Computed values

CuLiPd6Pt4 (I4/mmm) was studied in SevenNet-0 (machine-learned potential), where its transverse acoustic velocity vT in polycrystalline form equals 1.962 km/s and its Debye characteristic temperature from elastic data equals 268.1 K.
Mo2NbW6Ta3 (Immm) was studied in PET-OMat-S (machine-learned potential), where its transverse acoustic velocity vT in polycrystalline form equals 2.434 km/s and its Debye characteristic temperature from elastic data equals 318.1 K.
YCdRbBr5Cl (P1) was studied in PET-MAD-S 1.6 (machine-learned potential), where its transverse acoustic velocity vT in polycrystalline form equals 1.175 km/s and its Debye characteristic temperature from elastic data equals 117.4 K.
MgMnSr2O2Se2 (Cm) was studied in DFT (PBEsol), where its transverse acoustic velocity vT in polycrystalline form equals 2.477 km/s and its Debye characteristic temperature from elastic data equals 299.6 K.